## AgGe₄Rb₃ (Pmmn)
DFT-r2SCAN results
Ge 4p PDOS per atom integrated over occupied states: 3.0
centre of gravity of the occupied Ge 4p states with respect to the top of the valence band: -1.83 eV

## Sn2Ge3C (P3m1), -1.2% biaxial strain in the (10-10) plane
MS0 results
D(E) averaged from about 0.2 eV below to about 0.2 eV above EF: 0.089 states/eV per atom